Calculated properties

[derived from AMSET without the carriers' screening of phonons (r2SCAN's bands fitted to HSE06's, with spin-orbit coupling), and from the phonons' Boltzmann equation (r2SCAN)] Mg2SnGeN4 (space group Pmn21): peak n-type ZT at 900 K with the lattice thermal conductivity scaled from 300 K = 0.0234